Calculated properties

formula  functional  remark  per-atom formation energy [eV/atom]
non-crystalline Si0.56Y0.26Al0.18O1.317N0.309  r²SCAN  a learned potential made the glass  -2.792
non-crystalline Si0.69Sr0.31O1.067N0.415  r²SCAN  a learned potential made the glass  -2.480